First-principles data

crystal & symmetry & theory & result \\
\hline
ZnSnSb2 & I-42d & DFT (r2SCAN) & enthalpy of formation -0.11 eV/atom \\
Sr2CdSi2O7 & P-42_1m, tetragonal & DFT (r2SCAN) & enthalpy of formation -2.92 eV/atom \\
TlSbO2 & C2/c, monoclinic & HSE06+D3 & atomic volume 19.4 Å³/atom \\
MgIn & P4/mmm & AM05 & lowest q = 0 optical phonon frequency ν_opt (minus sign if imaginary) 148.4 cm-1 \\